DFT results

When Au6Ba2InTl5 (Pm) is calculated with GGA-PBEsol, the cell volume is 349.6 Å³ and the number of atoms in the cell is 14. When Li2TiSe3 (Imm2) is calculated with GGA-PBEsol, the cell volume is 287.3 Å³ and the number of formula units Z is 2. When LaAu2Tl (Fm-3m) is calculated with GGA-PBE, the cell volume is 393.9 Å³ and the number of atoms in the cell is 16. We ran r²SCAN on Co3Ga2V (Cmmm) and found that its cell volume is 140.7 Å³ and its number of atoms in the cell is 12. When Al5Pd3Y2 (Cmc21) is calculated with r²SCAN, the cell volume (Z = 4) is 724.4 Å³. When CaCo2O4 (Cmcm) is calculated with PET-OMat-S (machine-learned potential), the cell volume is 298.3 Å³ and the number of formula units Z is 4. We ran GGA-PBE on HfO6Pb2Zr (Pmm2) and found that its cell volume is 147.4 Å³, its number of atoms in the cell is 10 and its volume per atom is 14.74 Å³. We ran r²SCANh on Cu3Na2O4 (Pnma) and found that its cell volume (36 atoms) is 414.7 Å³.